crystal  space group  theory  result
Ca2Co3Au  R-3m  r2SCAN+rVV10  cell volume (hexagonal axes, 18 atoms) 303.3 Å³
CaKCO₃F  #187  DFT-PBE  cell volume (Z = 1) 104.2 Å³; volume per atom 14.88 Å³
rhenium ditelluride  #2  rev-vdW-DF2  conventional cell volume (Z = 4) 310.4 Å³; volume per atom 25.87 Å³
B3 beryllium telluride  -  DFT-PBEsol  volume of the conventional unit cell (Z = 4) 176.0 Å³; volume per atom 22.01 Å³